DFT results

We ran r2SCAN+rVV10 on RbBa2USe5 [#71] and found that its energy above hull (E_hull) is 33 meV atom⁻¹, its cohesive energy per atom is 4.60 eV atom⁻¹, its mass per unit volume is 5.12 g cm⁻³ and its SOC-corrected formation energy is -1.859 eV atom⁻¹.
When Au8Ge [#139] is calculated with r2SCAN meta-GGA, the enthalpy of formation is 0.08 eV atom⁻¹.
When Sr3Zn4Ge4(013) surface [#71] is calculated with r2SCAN meta-GGA, the surface energy γ is 0.84 J/m².
We ran r2SCAN meta-GGA on ThIr2Si2 [P4/nmm] and found that its plasma energy is 3.56 eV, its square root of the mean-square Fermi velocity is 3.96 ×10⁵ m/s, its ρ0 × λ is 16.9 ×10⁻¹⁶ Ω m², its minimum plasma energy ħω_p is 1.78 eV, its max. plasma freq. is 4.18 eV and its ρλ product along the best axis is 12.8 ×10⁻¹⁶ Ω m².
When MgTa2N4 [#63] is calculated with r2SCAN meta-GGA, the average net Bader charge per Mg atom is 1.75 e, the average net Bader charge per Ta atom is 2.60 e and the average net Bader charge per N atom is -1.74 e.
We ran r2SCAN+rVV10 on C12H10Br2Se2 [#4] and found that its computed direct band gap is 1.69 eV.
When YMgHf2N4 [#74] is calculated with r2SCAN meta-GGA, the enthalpy of formation is -1.81 eV atom⁻¹.
When H_i in α-La2W2O9 is calculated with r2SCAN with HSE06 band edges, the trap level Et − Ev (+1/0) is 3.66 eV and the trap depth Ec − Et (+1/0) is 0.83 eV.
When CaScB4 [#191] is calculated with DFT (PBEsol), the computed energy band gap is 0.00 eV.
When Rh2ZnAl [#123] is calculated with r2SCAN+D3(BJ), the cell volume per atom is 13.0 Å³/atom.
When cubic lead selenide (110) deposited on cubic cadmium selenide (110) is calculated with r2SCAN+rVV10, the work of separation (WoS) is 0.796 J/m², the minimum distance across the interface d_min is 2.68 Å and the interface dipole barrier is -0.486 eV.
We ran r2SCAN with HSE06 band edges on Hf_Sr in α-NaFeO2-type SrHfN2 (in the growth limit that most favours this defect) (remark: further charges may be stable) and found that its defect formation energy at the valence band maximum (q = +2) is -2.40 eV.